DFT results

optB86b-vdW predicts that CaZnGe (space group P63/mmc) has a volume of the unit cell of 128.8 Å³ and a number of atoms in the cell of 6.

SevenNet-l3i5 (machine-learned potential) predicts that MgZnSnO4 (space group Imma, No. 74) has a volume of the unit cell (28 atoms) of 332.0 Å³ and a volume per atom of 11.86 Å³.